Crystal	Symmetry	System	experiment	Functional	Remark	Result
tetragonal BaNa2S4Si	I-42m, tetragonal	-	-	mBEEF	-	formation energy per atom -1.53 eV per atom
monoclinic MnO8Sn2Sr2	C2/m, monoclinic	T = 300 K	-	r²SCAN+U	-	median mean free path of heat-carrying phonons 79 nm; median speed of heat-carrying phonons 3.1 km s⁻¹; median τph (heat carriers) 24 ps
tetragonal AgAlSe4Sn	I-4, tetragonal	-	-	r²SCAN+rVV10 shifted to the HSE06 gap	-	index of refraction at 589 nm for light polarized perpendicular to the c-axis 3.11; refractive index nc at 589 nm 2.97
orthorhombic Cl2O2U	Pnma, orthorhombic	Cl_i	-	r²SCAN with HSE06 band edges	further charges may be stable	transition level (3+/1+) above Ev 0.05 eV; transition level (3+/1+) below Ec 3.39 eV; transition level (1+/1−) above Ev 1.91 eV; transition level (1+/1−) below Ec 1.52 eV
SrMgC2O6	R-3	-2% biaxial strain in the (0001) plane	-	r²SCAN+D3(BJ)	-	static dielectric constant 8.6
Hf4PtCo	P4/mmm	-	-	r²SCAN+SOC	-	computed band gap 0.00 eV
tetragonal B2HfRu2	I4/mmm, tetragonal	-	-	PBEsol	-	volume 11.8 A^3/atom
triclinic AlCu2InSSe3	P1, triclinic	-	-	HSE06	-	computed smallest direct band-gap energy Eg,dir 1.60 eV; computed Eg (with SOC) 1.55 eV
bandylite (BClCuH4O4)	-	-	-	r²SCAN	-	vibrational contribution to the free energy at 50 K 170 meV/atom; vibrational contribution to the free energy at 100 K 168 meV/atom; vibrational contribution to the free energy at 200 K 162 meV/atom; vibrational contribution to the free energy at 298 K 150 meV/atom; vibrational contribution to the free energy at 600 K 90 meV/atom; vibrational contribution to the free energy at 1000 K -34 meV/atom
Sr6Ga3O	Cmc21	-	-	r²SCAN	-	volume 34.9 A^3/atom
Tb3ReB7	Cmcm	-	-	r²SCAN	-	absorption cross section per unit volume of a small sphere in water from 400 to 700 nm 12 μm²/μm³; absorption cross section per unit volume of a small sphere in water from 700 to 1350 nm 5.7 μm²/μm³
L21 AlCu2Zr	-	-	-	r²SCAN	-	superconducting critical temperature Tc at μ* = 0.10 0.36 K; superconducting critical temperature Tc at μ* = 0.16 0.00 K
La2PtAu3Ga4	P-4m2	-	-	r²SCAN	-	absorption cross section per unit volume of a small sphere in water from 400 to 700 nm 24 μm²/μm³; absorption cross section per unit volume of a small sphere in water from 700 to 1350 nm 5.3 μm²/μm³
trigonal SSc2	P-3m1, trigonal	-	-	PET-MAD-S 1.6 (machine-learned potential)	-	volume 20.8 A^3/atom
LiAcPt2Si2	P-3m1	-	-	r²SCAN	-	avg. Bader charge (Li) 0.85 e; avg. Bader charge (Ac) 1.71 e; avg. Bader charge (Pt) -1.60 e; avg. Bader charge (Si) 0.32 e
TiSi2/ZnS (001) interface	-	-	-	r²SCAN	-	specific interfacial energy 0.864 J/m^2
rock-salt AsLa	-	-	-	r²SCAN with spin–orbit coupling	The undoped crystal's own electrons and holes change the coefficient by 10 μV/K or more up to 10¹⁹ per cm³ at 300 K, up to 10²⁰ at 600 K and up to 10²⁰ at 900 K, and the second set's often at heavier doping and lower temperature too. Those values, of which some even have their sign reversed, hang on the overlap, and on giving electrons and holes the same relaxation time. r2SCAN can close a real gap. HSE06 gives these bands no gap	ratio of electrical conductivity to relaxation time at 300 K without doping 3.5 ×10¹⁸ per Ω m s; ratio of electrical conductivity to relaxation time at 600 K without doping 7.2 ×10¹⁸ per Ω m s; ratio of electrical conductivity to relaxation time at 900 K without doping 12 ×10¹⁸ per Ω m s
trigonal F9Na2PbRb3	P-3m1, trigonal	-	-	r²SCAN shifted to the HSE06 gap	-	index of refraction at 589 nm for light polarized perpendicular to the c-axis 1.47; refractive index nc at 589 nm 1.49
amorphous B20.2Si16.5O63.3	-	-	-	r²SCAN+rVV10	a learned potential made the glass; the cells have voids	Cahill minimum lattice thermal conductivity at 300 K 0.89 W m⁻¹ K⁻¹; Cahill-Pohl minimum thermal conductivity at high temperature 0.98 W m⁻¹ K⁻¹; longitudinal sound velocity vl 4.74 km s⁻¹; transverse sound speed cT 2.69 km s⁻¹
tetragonal IrMo3V4	P4/mmm, tetragonal	-	-	r²SCAN	-	modulus of rigidity (G) 107 GPa; Young's modulus E 281 GPa; lateral contraction ratio ν 0.32; theoretical density 10.1 g/cm^3; bulk modulus −V(∂P/∂V) 255 GPa; AU 0.37
TiS	Fm-3m	-	TiS (P63/mmc): formation enthalpy = -1.41 eV/atom (298 K)	r²SCAN	-	formation energy per atom -1.41 eV per atom
cubic Al7O16Sr6	I-43d, cubic	(110) surface plane, terminated by half a layer of O over Sr, AlO, SrO2, O, Al, Al2O4, Al, O, SrO2, AlO, Sr, 2 O, Sr2Al, 2 O, Sr, AlO, SrO2, O, Al, Al2O4, Al, O, SrO2, AlO, Sr, 2 O and Sr2Al and, on the other side, terminated by half a layer of O over Sr2Al, 2 O, Sr, AlO, SrO2, O, Al, Al2O4, Al, O, SrO2, AlO, Sr, 2 O, Sr2Al, 2 O and Sr	-	r²SCAN	-	avg. surface energy γs 1.18 J/m^2; azimuthally averaged mean surface stress (tensile > 0) 0.6 N/m
monoclinic AlAsGa5N5	Cm, monoclinic	P_N (site 3 of 5), 1-in-15 replacement	-	r²SCAN+D4	-	electronic DOS in a window of about ±0.4 eV centered on the Fermi energy 0.035 states/eV per atom
L12 Rh3Ta	-	+1.2% strain applied along the [001] axis	-	PET-OMAD-S (machine-learned potential)	-	frequency of the lowest Γ-point optical mode (negative values denote imaginary frequencies) 129.4 cm⁻¹